DFT results

## FeSb$_{2}$Se$_{4}$ (C2/m)
r²SCAN+rVV10 results
Fe-projected mean phonon frequency: 136 1/cm
Sb-projected mean phonon frequency: 101 1/cm
Se-projected mean phonon frequency: 128 1/cm

## Ge$_{2}$MnO$_{6}$ (P4$_{2}$/mnm)
r²SCAN+U results
Mn-projected mean phonon frequency: 357 1/cm
Ge-projected mean phonon frequency: 279 1/cm
O-projected mean phonon frequency: 523 1/cm

## Ag$_{6}$F$_{12}$Ge (R-3)
DFT (r2SCAN) results
Ag-projected mean phonon frequency: 99 1/cm
Ge-projected mean phonon frequency: 296 1/cm
F-projected mean phonon frequency: 248 1/cm

## Al$_{5}$O$_{12}$Sc$_{3}$ (Ia-3d)
DFT (r2SCAN) results
Sc-projected mean phonon frequency: 245 1/cm
Al-projected mean phonon frequency: 470 1/cm
O-projected mean phonon frequency: 493 1/cm